First-principles data

crystal  symmetry  functional  result
cubic LiMgPt2  No. 225  r2SCAN  phonon-limited resistivity at 300 K along the most conductive direction (r2SCAN) 3.38 μΩ·cm; ratio of the largest to the smallest principal resistivity calculated with r2SCAN 1; ρph(77 K) from Ziman's formula with r2SCAN 0.68 μΩ·cm; r2SCAN phonon-limited TCR at 300 K 0.36 % per K; electron transport lifetime τtr at 300 K (Drude model, r2SCAN) 26.8 fs; plasma energy ħω_p (r2SCAN) 7.36 eV
tetragonal LiBi  No. 123  r2SCAN  phonon-limited resistivity at 300 K along the most conductive direction (r2SCAN) 9.84 μΩ·cm
orthorhombic NaIn2  No. 63  r2SCAN  phonon-limited resistivity at 300 K along the most conductive direction (r2SCAN) 23.53 μΩ·cm; ratio of the largest to the smallest principal resistivity calculated with r2SCAN 4.44; ρph(77 K) from Ziman's formula with r2SCAN 11.27 μΩ·cm; r2SCAN phonon-limited TCR at 300 K 0.337 % per K; electron transport lifetime τtr at 300 K (Drude model, r2SCAN) 5.8 fs; plasma energy ħω_p (r2SCAN) 4.24 eV
MgZrIr2  Fm-3m  r2SCAN  phonon-limited resistivity at 300 K along the most conductive direction (r2SCAN) 7.16 μΩ·cm; ratio of the largest to the smallest principal resistivity calculated with r2SCAN 1; ρph(77 K) from Ziman's formula with r2SCAN 1.22 μΩ·cm; r2SCAN phonon-limited TCR at 300 K 0.359 % per K; electron transport lifetime τtr at 300 K (Drude model, r2SCAN) 153.4 fs; plasma energy ħω_p (r2SCAN) 2.11 eV
tetragonal SrNiSi3  No. 107  r2SCAN  phonon-limited resistivity at 300 K along the most conductive direction (r2SCAN) 16.72 μΩ·cm
hexagonal CaNiAsH2  No. 187  r2SCAN  phonon-limited resistivity at 300 K along the most conductive direction (r2SCAN) 17.52 μΩ·cm; ratio of the largest to the smallest principal resistivity calculated with r2SCAN 1.16; ρph(77 K) from Ziman's formula with r2SCAN 2.61 μΩ·cm; phonon-limited TCR at 300 K 0.42 % per K; electron transport lifetime τtr at 300 K (Drude model, r2SCAN) 13.0 fs; plasma energy ħω_p (r2SCAN) 4.53 eV
cubic CaTh3As4  No. 221  r2SCAN  phonon-limited resistivity at 300 K along the most conductive direction (r2SCAN) 19.40 μΩ·cm; ratio of the largest to the smallest principal resistivity calculated with r2SCAN 1; ρph(77 K) from Ziman's formula with r2SCAN 3.44 μΩ·cm; r2SCAN phonon-limited TCR at 300 K 0.35 % per K; τ_Drude(300 K) 15.9 fs; plasma energy ħω_p (r2SCAN) 3.98 eV
rhombohedral Li6Sb  No. 166  r2SCAN  phonon-limited resistivity at 300 K along the most conductive direction (r2SCAN) 19.74 μΩ·cm; ratio of the largest to the smallest principal resistivity calculated with r2SCAN 2.02; ρph(77 K) from Ziman's formula with r2SCAN 3.12 μΩ·cm; r2SCAN phonon-limited TCR at 300 K 0.385 % per K; electron transport lifetime τtr at 300 K (Drude model, r2SCAN) 14.6 fs; plasma energy ħω_p (r2SCAN) 3.76 eV
rocksalt ScSe  No. 225  r2SCAN  phonon-limited resistivity at 300 K along the most conductive direction (r2SCAN) 66.51 μΩ·cm; ratio of the largest to the smallest principal resistivity calculated with r2SCAN 1; ρph(77 K) from Ziman's formula with r2SCAN 14.53 μΩ·cm; r2SCAN phonon-limited TCR at 300 K 0.342 % per K; electron transport lifetime τtr at 300 K (Drude model, r2SCAN) 2.0 fs; plasma energy ħω_p (r2SCAN) 6.01 eV
cubic Sc3SnN  No. 221  r2SCAN  phonon-limited resistivity at 300 K along the most conductive direction (r2SCAN) 33.21 μΩ·cm; ratio of the largest to the smallest principal resistivity calculated with r2SCAN 1; ρph(77 K) from Ziman's formula with r2SCAN 3.75 μΩ·cm; r2SCAN phonon-limited TCR at 300 K 0.395 % per K; electron transport lifetime τtr at 300 K (Drude model, r2SCAN) 10.7 fs; plasma energy ħω_p (r2SCAN) 3.71 eV
rhombohedral SrPd3H2  No. 166  r2SCAN  phonon-limited resistivity at 300 K along the most conductive direction (r2SCAN) 10.94 μΩ·cm; ratio of the largest to the smallest principal resistivity calculated with r2SCAN 2.49; ρph(77 K) from Ziman's formula with r2SCAN 3.68 μΩ·cm; phonon-limited TCR at 300 K 0.384 % per K; electron transport lifetime τtr at 300 K (Drude model, r2SCAN) 24.1 fs; plasma energy ħω_p (r2SCAN) 3.34 eV
antiperovskite Lu3InN  Pm-3m  r2SCAN  phonon-limited resistivity at 300 K along the most conductive direction (r2SCAN) 22.90 μΩ·cm; ratio of the largest to the smallest principal resistivity calculated with r2SCAN 1; ρph(77 K) from Ziman's formula with r2SCAN 3.73 μΩ·cm; r2SCAN phonon-limited TCR at 300 K 0.38 % per K; electron transport lifetime τtr at 300 K (Drude model, r2SCAN) 18.7 fs; plasma energy ħω_p (r2SCAN) 3.38 eV
cubic Ta2ReTc  No. 225  r2SCAN  phonon-limited resistivity at 300 K along the most conductive direction (r2SCAN) 4.30 μΩ·cm; ratio of the largest to the smallest principal resistivity calculated with r2SCAN 1; ρph(77 K) from Ziman's formula with r2SCAN 0.55 μΩ·cm; r2SCAN phonon-limited TCR at 300 K 0.37 % per K; τ_Drude(300 K) 45.1 fs; plasma energy ħω_p (r2SCAN) 5.02 eV
tetragonal BaRu2Sb2  No. 139  r2SCAN  phonon-limited resistivity at 300 K along the most conductive direction (r2SCAN) 23.75 μΩ·cm
hexagonal CsSrAu4  No. 191  r2SCAN  phonon-limited resistivity at 300 K along the most conductive direction (r2SCAN) 14.45 μΩ·cm; ratio of the largest to the smallest principal resistivity calculated with r2SCAN 6.69; ρph(77 K) from Ziman's formula with r2SCAN 4.71 μΩ·cm; r2SCAN phonon-limited TCR at 300 K 0.34 % per K; τ_Drude(300 K) 12.9 fs; plasma energy ħω_p (r2SCAN) 4.33 eV
B2 HoHg  -  r2SCAN  phonon-limited resistivity at 300 K along the most conductive direction (r2SCAN) 33.13 μΩ·cm; ratio of the largest to the smallest principal resistivity calculated with r2SCAN 1; ρph(77 K) from Ziman's resistivity formula 7.58 μΩ·cm; r2SCAN phonon-limited TCR at 300 K 0.339 % per K; electron transport lifetime τtr at 300 K (Drude model, r2SCAN) 6.1 fs; plasma energy ħω_p (r2SCAN) 4.94 eV
TaAs  P-6m2  r2SCAN  phonon-limited resistivity at 300 K along the most conductive direction (r2SCAN) 13.54 μΩ·cm; ratio of the largest to the smallest principal resistivity calculated with r2SCAN 2.68; ρph(77 K) from Ziman's formula with r2SCAN 3.30 μΩ·cm; r2SCAN phonon-limited TCR at 300 K 0.37 % per K; electron transport lifetime τtr at 300 K (Drude model, r2SCAN) 57.6 fs; plasma energy ħω_p (r2SCAN) 1.91 eV
LaNiGe3  I4mm  r2SCAN  phonon-limited resistivity at 300 K along the most conductive direction (r2SCAN) 11.24 μΩ·cm; ratio of the largest to the smallest principal resistivity calculated with r2SCAN 3.55; ρph(77 K) from Ziman's resistivity formula 2.44 μΩ·cm; r2SCAN phonon-limited TCR at 300 K 0.358 % per K; electron transport lifetime τtr at 300 K (Drude model, r2SCAN) 15.7 fs; plasma energy ħω_p (r2SCAN) 4.59 eV
orthorhombic Li3Ca4IrN4  No. 65  r2SCAN  phonon-limited resistivity at 300 K along the most conductive direction (r2SCAN) 2.35 μΩ·cm; ratio of the largest to the smallest principal resistivity calculated with r2SCAN 835.25; ρph(77 K) from Ziman's formula with r2SCAN 0.50 μΩ·cm; r2SCAN phonon-limited TCR at 300 K 0.542 % per K; electron transport lifetime τtr at 300 K (Drude model, r2SCAN) 71.9 fs; plasma energy ħω_p (r2SCAN) 3.11 eV
cubic Lu3TlN  No. 221  r2SCAN  phonon-limited resistivity at 300 K along the most conductive direction (r2SCAN) 24.27 μΩ·cm; ratio of the largest to the smallest principal resistivity calculated with r2SCAN 1; ρph(77 K) from Ziman's formula with r2SCAN 3.99 μΩ·cm; r2SCAN phonon-limited TCR at 300 K 0.38 % per K; τ_Drude(300 K) 17.9 fs; plasma energy ħω_p (r2SCAN) 3.36 eV
tetragonal CaMgCu2Ge2  No. 129  r2SCAN  phonon-limited resistivity at 300 K along the most conductive direction (r2SCAN) 18.37 μΩ·cm; ratio of the largest to the smallest principal resistivity calculated with r2SCAN 2.98; ρph(77 K) from Ziman's formula with r2SCAN 4.05 μΩ·cm; r2SCAN phonon-limited TCR at 300 K 0.357 % per K; electron transport lifetime τtr at 300 K (Drude model, r2SCAN) 10.5 fs; plasma energy ħω_p (r2SCAN) 4.43 eV
hexagonal ScTiB4  No. 191  r2SCAN  phonon-limited resistivity at 300 K along the most conductive direction (r2SCAN) 6.75 μΩ·cm; ratio of the largest to the smallest principal resistivity calculated with r2SCAN 1.18; ρph(77 K) from Ziman's formula with r2SCAN 0.16 μΩ·cm; phonon-limited TCR at 300 K 0.561 % per K; electron transport lifetime τtr at 300 K (Drude model, r2SCAN) 24.2 fs; plasma energy ħω_p (r2SCAN) 5.33 eV
cubic ScMoRu2  No. 225  r2SCAN  phonon-limited resistivity at 300 K along the most conductive direction (r2SCAN) 60.10 μΩ·cm; ratio of the largest to the smallest principal resistivity calculated with r2SCAN 1; ρph(77 K) from Ziman's formula with r2SCAN 9.82 μΩ·cm; r2SCAN phonon-limited TCR at 300 K 0.36 % per K; electron transport lifetime τtr at 300 K (Drude model, r2SCAN) 5.1 fs; plasma energy ħω_p (r2SCAN) 4.00 eV
trigonal CsY2S3  No. 164  r2SCAN  phonon-limited resistivity at 300 K along the most conductive direction (r2SCAN) 48.15 μΩ·cm; ratio of the largest to the smallest principal resistivity calculated with r2SCAN 25.98; ρph(77 K) from Ziman's formula with r2SCAN 11.48 μΩ·cm; r2SCAN phonon-limited TCR at 300 K 0.362 % per K; τ_Drude(300 K) 7.8 fs; plasma energy ħω_p (r2SCAN) 2.97 eV
Y2Ga2AlSi  P-6m2  r2SCAN  phonon-limited resistivity at 300 K along the most conductive direction (r2SCAN) 16.53 μΩ·cm; ratio of the largest to the smallest principal resistivity calculated with r2SCAN 1.99; ρph(77 K) from Ziman's formula with r2SCAN 2.98 μΩ·cm; r2SCAN phonon-limited TCR at 300 K 0.37 % per K; electron transport lifetime τtr at 300 K (Drude model, r2SCAN) 13.0 fs; plasma energy ħω_p (r2SCAN) 4.36 eV
AlB2-type LuB2  -  r2SCAN  phonon-limited resistivity at 300 K along the most conductive direction (r2SCAN) 10.08 μΩ·cm; ratio of the largest to the smallest principal resistivity calculated with r2SCAN 1.03; ρph(77 K) from Ziman's formula with r2SCAN 0.87 μΩ·cm; r2SCAN phonon-limited TCR at 300 K 0.50 % per K; electron transport lifetime τtr at 300 K (Drude model, r2SCAN) 14.1 fs; plasma energy ħω_p (r2SCAN) 5.84 eV
Sc4N3S  R-3m  r2SCAN  phonon-limited resistivity at 300 K along the most conductive direction (r2SCAN) 13.58 μΩ·cm; ratio of the largest to the smallest principal resistivity calculated with r2SCAN 8.8; ρph(77 K) from Ziman's formula with r2SCAN 0.69 μΩ·cm; phonon-limited TCR at 300 K 0.50 % per K; electron transport lifetime τtr at 300 K (Drude model, r2SCAN) 22.4 fs; plasma energy ħω_p (r2SCAN) 3.37 eV
YCuAl3  I4mm  r2SCAN  phonon-limited resistivity at 300 K along the most conductive direction (r2SCAN) 10.09 μΩ·cm; ratio of the largest to the smallest principal resistivity calculated with r2SCAN 1.82; ρph(77 K) from Ziman's formula with r2SCAN 1.66 μΩ·cm; r2SCAN phonon-limited TCR at 300 K 0.378 % per K; electron transport lifetime τtr at 300 K (Drude model, r2SCAN) 18.8 fs; plasma energy ħω_p (r2SCAN) 4.69 eV
hexagonal Ta2AuC  No. 194  r2SCAN  phonon-limited resistivity at 300 K along the most conductive direction (r2SCAN) 18.73 μΩ·cm
cubic LiMgNiIn  No. 216  r2SCAN  phonon-limited resistivity at 300 K along the most conductive direction (r2SCAN) 5.65 μΩ·cm; ratio of the largest to the smallest principal resistivity calculated with r2SCAN 1; ρph(77 K) from Ziman's formula with r2SCAN 0.85 μΩ·cm; r2SCAN phonon-limited TCR at 300 K 0.372 % per K; electron transport lifetime τtr at 300 K (Drude model, r2SCAN) 18.4 fs; plasma energy ħω_p (r2SCAN) 6.86 eV
tetragonal Nb2Zn5Ga  No. 139  r2SCAN  phonon-limited resistivity at 300 K along the most conductive direction (r2SCAN) 9.29 μΩ·cm; ratio of the largest to the smallest principal resistivity calculated with r2SCAN 1.08; ρph(77 K) from Ziman's resistivity formula 1.19 μΩ·cm; r2SCAN phonon-limited TCR at 300 K 0.37 % per K; electron transport lifetime τtr at 300 K (Drude model, r2SCAN) 24.6 fs; plasma energy ħω_p (r2SCAN) 4.57 eV
tetragonal CsIr2As2  No. 139  r2SCAN  phonon-limited resistivity at 300 K along the most conductive direction (r2SCAN) 20.64 μΩ·cm; ratio of the largest to the smallest principal resistivity calculated with r2SCAN 5.8; ρph(77 K) from Ziman's formula with r2SCAN 5.10 μΩ·cm; r2SCAN phonon-limited TCR at 300 K 0.36 % per K; electron transport lifetime τtr at 300 K (Drude model, r2SCAN) 15.7 fs; plasma energy ħω_p (r2SCAN) 3.31 eV